Simulation summary

K3Pu2ZrS6 in C2/m, monoclinic; r2SCAN+rVV10; EFG tensor eigenvalue Vzz for Zr: 0.97 ×10²¹ V/m²; asymmetry parameter of the electric field gradient at Zr: 0.27; magnitude of the Zr quadrupole coupling constant: 4.14 MHz; frequency of the uppermost Zr NQR line: 1.23 MHz